Computed values

With r2SCAN, we obtain for orthorhombic O24 P5 Rh6 V1 [Amm2, #38] a Fröhlich coupling constant for holes of 1.14 and an E_b of the large hole polaron of 111.7 meV.